Computed values

| compound | symmetry | theory | result |
|---|---|---|---|
| Ca6O5F | C2/m | r2SCAN | imaginary part of the interband dielectric function at 3 eV 0.07; imaginary part of the interband dielectric function at 5 eV 0.06 |
| Ba2Pd2Ga | Immm | r2SCAN | imaginary part of the interband dielectric function at 0.5 eV 59; imaginary part of the interband dielectric function at 0.75 eV 43; imaginary part of the interband dielectric function at 1 eV 30; imaginary part of the interband dielectric function at 1.25 eV 21; imaginary part of the interband dielectric function at 1.5 eV 16; imaginary part of the interband dielectric function at 2 eV 13 |
| rhombohedral Ba2LaIr | R3m, No. 160 | r2SCAN | imaginary part of the interband dielectric function at 0.5 eV 41; imaginary part of the interband dielectric function at 0.75 eV 27; imaginary part of the interband dielectric function at 1 eV 20; imaginary part of the interband dielectric function at 1.25 eV 17; imaginary part of the interband dielectric function at 1.5 eV 14; imaginary part of the interband dielectric function at 2 eV 11 |
| monoclinic MgSn4 | P2_1/c, No. 14 | r2SCAN | imaginary part of the interband dielectric function at 0.5 eV 96; imaginary part of the interband dielectric function at 0.75 eV 88; imaginary part of the interband dielectric function at 1 eV 49; imaginary part of the interband dielectric function at 1.25 eV 34; imaginary part of the interband dielectric function at 1.5 eV 28; imaginary part of the interband dielectric function at 2 eV 27 |